Calculated properties

PBEsol run on In3Sn (space group No. 123), Ge-for-Sn substitution, 1 out of 8 finished: mean dopant-site bond length (CN = 12) = 3.255 Å, relative variation of the volume per atom = -1.383 %